M'-type GdTaO4 / PBEsol / theoretical band-gap energy: 3.5 eV
Mg4MnTe4Se (I-4), calculated at 300 K / r²SCAN+rVV10 / lattice contribution to the thermal conductivity parallel to a: 8.3 W/m·K / phonon thermal conductivity along b: 8.3 W/m·K / κph ∥ c: 7.7 W/m·K
Al2AsP(001) (I-42d), terminated by half a plane of Al over AsP / r2SCAN / E_surf: 1.4 J m-2
SrLaRhO4 (strontium lanthanum rhodium oxide) (I4mm) / r2SCAN / La 5d PDOS per atom integrated over occupied states: 1.2 / DOS-weighted average of E − EF over occupied La 5d states: -4.29 eV / La 4f PDOS per atom integrated over occupied states: 0.2 / DOS-weighted average of E − EF over occupied La 4f states: -3.34 eV / Rh 4d PDOS per atom integrated over occupied states: 7.3 / DOS-weighted average of E − EF over occupied Rh 4d states: -3.20 eV
ZnIn2SnP4 (I-42m) / r2SCAN / energy above the hull (EAH): 8 meV/atom / cohesive energy: 3.20 eV/atom / calculated density: 4.62 g/cm³ / formation energy with SOC: -0.318 eV/atom
K3ScV2O8 (potassium scandium vanadium oxide) (P-3m1) / HSE06 / theoretical band-gap energy: 4.7 eV
Y2Ni3PdGe4 (P-4m2) / r2SCAN / unscreened Drude ħω_p: 4.79 eV / unscreened plasma energy (minimum over polarisation directions): 4.10 eV / lowest plasmon energy: 16.29 eV / plasmonic quality factor −ε1/ε2 at 633 nm: 0.33 / solar absorptance of an opaque sample: 42 % / luminous transmittance T_lum for a 10 nm thin film: 35 %
In(101)–bixbyite-type Sc2O3(110) interface / r²SCAN+rVV10 (remark: this method failed a lab check: a work of adhesion's change between two substrates) / work of separation (WoS): 0.80 J m-2 / adhesion work (no more than twice the surface energy of the metal): 0.80 J m-2 / wetting angle θ: 57 °
BaPd2Si (barium palladium silicide) (R-3m) / r2SCAN / atomic volume: 23 Å3/atom
PdSe2 (palladium selenide) (P21/c) / rVV10 / lowest zone-center optical phonon frequency (negative if imaginary): 61.96 cm^-1
Ir2P(111) [Fm-3m]/SrTe(100) [Fm-3m] interface / r²SCAN+rVV10 / minimum interfacial distance: 2.70 Å / interface dipole barrier: 1.70 eV
Cs2UO2Cl4 (C2/m) / r²SCAN+SOC / valence-band spin splitting: 0.00 meV / spin-splitting coefficient αVB: 0.00 eV Å / conduction band spin-splitting energy: 0.00 meV / spin-splitting strength α in the conduction band: 0.00 eV Å
orthorhombic RhSi / r2SCAN / αV/3 at 100 K: 4.5 ×10⁻⁶ K⁻¹ / αV/3 at 200 K: 7.6 ×10⁻⁶ K⁻¹ / αV/3 at 300 K: 8.8 ×10⁻⁶ K⁻¹ / αV/3 at 400 K: 9.3 ×10⁻⁶ K⁻¹ / αV/3 at 500 K: 9.6 ×10⁻⁶ K⁻¹ / αV/3 at 700 K: 9.9 ×10⁻⁶ K⁻¹
amorphous CuNiP (atomic ratio Cu:Ni:P = 66:19:15) / r2SCAN (remark: a learned potential made the glass) / mass density (ρ): 8.19 g/cm³
K2PaS3 (potassium protactinium sulfide) (C2/m) / r²SCAN+rVV10 / magnitude of the Pa spin magnetic moment with spin-orbit coupling: 0.85 Bohr magnetons
Sr-Ir-Ga compound SrIrGa2 (Cmcm) / r2SCAN / Ga quadrupolar coupling constant CQ (absolute value): 39.1 MHz / frequency of the uppermost Ga NQR line: 19.6 MHz